Q: What does r²SCAN give for Cu5Te4 (space group Amm2)?
A: The cell volume (Z = 2) is 382.5 Å³.

Q: What does r²SCAN give for La<sub>2</sub>RuSn<sub>2</sub> (space group C2/m, monoclinic)?
A: The unit-cell volume (Z = 4) is 550.0 Å³.

Q: What does r²SCAN give for LiTaO<sub>3</sub> (lithium tantalate) (space group Pnna, orthorhombic)?
A: The unit cell volume is 221.2 Å³, the number of formula units Z is 4 and the volume per atom is 11.06 Å³.

Task: estimate the rVV10 result for Hf3S4Te2 (space group C2/m).
Answer: unit cell volume 482.8 Å³ and number of atoms in the cell 18

Task: estimate the PBEsol result for ordered Zr<sub>0.5</sub>Ti<sub>0.5</sub>AuIn<sub>2</sub> (space group Cmmm, orthorhombic).
Answer: unit cell volume (16 atoms) 309.6 Å³

Q: What does r²SCAN give for ordered Hf<sub>0.25</sub>Zr<sub>0.75</sub>VN (space group I4mm, tetragonal)?
A: The cell volume V (24 atoms) is 303.8 Å³ and the volume per atom is 12.66 Å³.

Q: What does SevenNet-0 (machine-learned potential) give for BaSrF2I2 (space group P21/m)?
A: The unit cell volume is 426.3 Å³ and the number of formula units Z is 2.

Task: estimate the r²SCAN result for Au5BO4 (space group P-1).
Answer: unit cell volume (80 atoms) 1174 Å³

Q: What does PET-OMat-S (machine-learned potential) give for FeCo<sub>2</sub>Ni<sub>3</sub> (space group C2/m, monoclinic)?
A: The unit cell volume is 131.5 Å³, the number of atoms in the cell is 12 and the volume per atom is 10.96 Å³.

Task: estimate the r²SCAN result for RuNb<sub>2</sub>O<sub>6</sub> (space group P321, trigonal).
Answer: conventional cell volume 298.9 Å³ and number of atoms in the cell 27

Q: What does r²SCAN give for MnCo<sub>5</sub> (space group Cmmm, orthorhombic)?
A: The volume of the unit cell is 135.8 Å³, the number of atoms in the cell is 12 and the volume per atom is 11.32 Å³.

Task: estimate the MACE-MPA-0 (machine-learned potential) result for ZrNbRu<sub>2</sub> (space group Fm-3m, cubic).
Answer: conventional cell volume (Z = 4) 269.7 Å³

Task: estimate the r²SCAN result for La<sub>2</sub>NdCuAl<sub>2</sub>O<sub>9</sub> (space group Imma, orthorhombic).
Answer: volume of the unit cell 1322 Å³, number of atoms in the cell 120 and volume per atom 11.02 Å³

Q: What does PBEsol give for TiOsIrIn (space group F-43m)?
A: The volume of the conventional unit cell (16 atoms) is 246.3 Å³.

Q: What does HSE06+D3 give for Bi2IrSe5 (space group P-1)?
A: The unit-cell volume (64 atoms) is 1636 Å³.

Task: estimate the r²SCAN result for AgPb2InS4 (space group C2/m).
Answer: unit cell volume 374.7 Å³ and number of atoms in the cell 16

Q: What does PBEsol give for In<sub>6</sub>Se<sub>3</sub>S (space group Pm, monoclinic)?
A: The unit cell volume is 254.2 Å³ and the number of formula units Z is 1.

Q: What does HISS give for FrRbAg<sub>2</sub>TeSe (space group C2/m, monoclinic)?
A: The unit cell volume (Z = 4) is 823.6 Å³ and the volume per atom is 34.32 Å³.

Task: estimate the r2SCAN+rVV10 result for Au<sub>2</sub>(O<sub>2</sub>)F<sub>6</sub> (space group P-1, triclinic).
Answer: conventional cell volume 836.4 Å³ and number of atoms in the cell 60

Task: estimate the r²SCAN result for VFeRuAl (space group F-43m, cubic).
Answer: unit cell volume 197.8 Å³, number of formula units Z 4 and volume per atom 12.36 Å³

Task: estimate the PET-MAD-S 1.6 (machine-learned potential) result for NbAl<sub>5</sub> (space group P6<sub>3</sub>22, hexagonal).
Answer: cell volume 191.6 Å³ and number of atoms in the cell 12

Task: estimate the PBEsol result for Be<sub>2</sub>AuGaSe<sub>4</sub> (space group I-42m, tetragonal).
Answer: unit cell volume 324.0 Å³ and number of atoms in the cell 16

Q: What does EAM (force field) give for Ta2WMo2 (space group Fmmm)?
A: The unit cell volume (20 atoms) is 331.1 Å³.

Q: What does PBE+U give for WOCl<sub>4</sub> (tungsten oxytetrachloride) (space group I4, tetragonal)?
A: The unit-cell volume is 375.4 Å³ and the number of formula units Z is 2.